{"formula": "Zr2B", "sg": "R-3m", "xc": "r²SCAN", "resistivity at 300 K with current parallel to a [μΩ-cm]": 33, "electrical resistivity along the c axis at 300 K [μΩ-cm]": 93}
{"formula": "Co4Pd4Pt5", "sg": "I4/m", "xc": "PET-OMat-S (machine-learned potential)", "mean atomic volume [Å^3/atom]": 14.3}
{"formula": "N-diniobium pentoxide", "expt.": "Nb2O5 (phase not stated): formation enthalpy -1910 kJ/mol (298 K)", "xc": "r²SCAN", "ΔHf [eV per atom]": -2.88}
{"formula": "MgCd2Se3", "sg": "Imm2", "case": "at 300 K", "xc": "r²SCAN+rVV10", "100 × F_cubic/F_harmonic at classical thermal displacements": 24, "four-phonon share of heat-carrying phonon scattering in per cent": 21, "percent of lattice heat conduction due to interband phonon tunneling": 2}
{"formula": "K2PbCr2O8", "sg": "R-3m", "xc": "r²SCAN", "bulk/shear modulus ratio": 2.32, "longitudinal wave velocity [km/s]": 4.06, "S-wave velocity VS [km/s]": 2.12, "Debye sound velocity vD [km/s]": 2.38, "ΘD [K]": 287, "minimum lattice thermal conductivity [W m⁻¹ K⁻¹]": 0.76}
{"formula": "Li2Ga3SbO8", "sg": "R-3m", "xc": "r²SCAN", "mean atomic volume [Å^3/atom]": 10.5}
{"formula": "K2Cd2STeSe", "sg": "Cm", "case": "-0.75% biaxial strain in the (001) plane", "xc": "LAK", "calculated band gap Eg [eV]": 1.91}
{"formula": "In2SiS3", "sg": "P-1", "xc": "r²SCAN+rVV10 shifted to the HSE06 gap", "zero-frequency electronic refractive index": 2.84, "electronic contribution to the dielectric constant": 8.05, "optical constant n at 589 nm": 3.45, "birefringence in the long-wavelength limit": 0.309, "refractive-index anisotropy at 589 nm": 0.737, "direct-transition absorption onset at α = 1 × 10⁴ cm⁻¹ [eV]": 2.10}
{"formula": "Pd5S2", "sg": "C2/c", "case": "(310) facet", "xc": "RPBE", "remark": "perhaps lowered by a distortion", "γ_surf [J/m²]": 0.35}
{"formula": "21R-carborundum", "case": "(11-20) facet, SiC-terminated, with SiC beneath, from the bulk band edges", "expt.": "SiC (phase not stated): surface electron affinity 4 eV", "xc": "r²SCAN", "conduction band minimum below the vacuum level [eV]": 3.92}
{"formula": "Sn4AsTe3", "sg": "P4/mmm", "xc": "r²SCAN+rVV10", "average QTAIM charge of Sn [e]": 0.68, "average QTAIM charge of As [e]": -0.80, "average QTAIM charge of Te [e]": -0.64}
{"formula": "Ca2Ni9O13", "sg": "C2/m", "xc": "HSE06", "calculated bandgap Eg for a single spin orientation [eV]": 3.50}
{"formula": "barium molybdate(VI)", "sg": "P2_1/m", "case": "O monovacancy, site 2e at 0.8 0.25 0.79", "xc": "HSE06", "remark": "further charges may be stable", "(1+/2+) level relative to the valence band maximum [eV]": 3.53, "(1+/2+) level's depth below the conduction band minimum [eV]": 2.07, "(0/1+) level relative to the valence band maximum [eV]": 4.58, "(0/1+) level's depth below the conduction band minimum [eV]": 1.02}
{"formula": "Pt2BiN3", "sg": "P2_1", "xc": "r²SCAN", "mean atomic volume [Å^3/atom]": 15.5}
{"formula": "(LaxGd1−x)2O3 (x = 0.875)", "sg": "Ia-3", "case": "disordered solid solution", "xc": "r²SCAN", "avg. NN spacing (La–O) [Å]": 2.44, "avg. NN spacing (Gd–O) [Å]": 2.36}
{"formula": "VH2 on β-Ga2O3(001)", "xc": "r²SCAN with HSE06 band edges", "remark": "this method failed its lab check", "barrier height ΦBn [eV]": 0.22, "barrier height ΦBp [eV]": 3.97}
{"formula": "AgSnSbS4", "sg": "Imma", "xc": "r²SCAN", "ΔHf [eV per atom]": -0.32}
{"formula": "CaMg2Ag4Zn", "sg": "R-3m", "xc": "r²SCAN", "width of the energy range where the principal components of Re ε differ in sign [eV]": 0.00, "average interband contribution to Im(ε) in the 800–2500 nm range": 35}
{"formula": "Ba2Pd4BiSb3", "sg": "P-4m2", "xc": "r²SCAN+rVV10", "absorptive part of the interband relative permittivity at 0.5 eV": 86, "absorptive part of the interband relative permittivity at 0.75 eV": 37, "absorptive part of the interband relative permittivity at 1 eV": 30, "absorptive part of the interband relative permittivity at 1.25 eV": 21, "absorptive part of the interband relative permittivity at 1.5 eV": 11, "absorptive part of the interband relative permittivity at 2 eV": 7.1}
{"formula": "Ba6Te3SCl2", "sg": "C2/m", "xc": "r²SCAN+rVV10", "resistivity–mean free path product along the worst axis [×10⁻¹⁶ Ω m²]": 34.7}
{"formula": "cubic LaRh2(111) with a fcc Al(111) overlayer", "xc": "r²SCAN+rVV10", "work of separation [J/m²]": 3.68, "d_min (film–substrate) [Å]": 2.43, "Φ(Al) − Φ(LaRh2) [eV]": 1.06}
{"formula": "La2PdCu3P4", "sg": "P-4m2", "xc": "r²SCAN", "absorptive part of the interband relative permittivity at 3 eV": 14, "absorptive part of the interband relative permittivity at 5 eV": 8.9}
{"formula": "In2AlAs3", "sg": "C222_1", "case": "interstitial H atom", "xc": "r²SCAN+rVV10, against HSE06's band edges", "depth of the defect's deepest level from the nearer band edge [eV]": 0.38, "donor ionization energy [eV]": 0.38, "acceptor level above the VBM [eV]": 0.83, "defect formation energy of interstitial hydrogen in the +1 charge state for EF at the top of the valence band [eV]": 1.11}
{"formula": "GaTeSe2", "sg": "P1", "xc": "r²SCAN+rVV10", "E above hull [meV atom⁻¹]": 109, "atomisation energy per atom [eV per atom]": 3.07, "density ρ [g/cm3]": 4.93, "formation enthalpy with spin-orbit coupling [eV per atom]": -0.336}